SeS (P1)
functional: r2SCAN with spin–orbit coupling
undoped carriers of each sign (900 K): 1.4e+16 per cm³

Ag$_3$SbS$_4$ (Pmn2$_1$)
functional: HSE06 with spin–orbit coupling
undoped carriers of each sign (900 K): 2.6e+16 per cm³